Calculated properties

CsTmCdTe3 (Cmcm) by MS2 → cell volume 888.7 Å³, number of atoms in the cell 24
Pb4SnS3Te2 (Imm2) by r2SCAN (remark: doubtful: the cells may differ in a second way, such as a distortion that only some of them made, so their differences needn't come from the stated change) → cell volume 591.5 Å³, number of atoms in the cell 20